| crystal | space group | case | method | partial atomic volume of a single added Mg atom [Å3] | total magnetic moment of the cell with one extra Mg atom relative to the pristine cell [μ_B] |
|---|---|---|---|---|---|
| molybdenum nitride MoN2 | P-6m2, #187 | Mg_{i} defect | r2SCAN meta-GGA | 11.8 | 0.00 |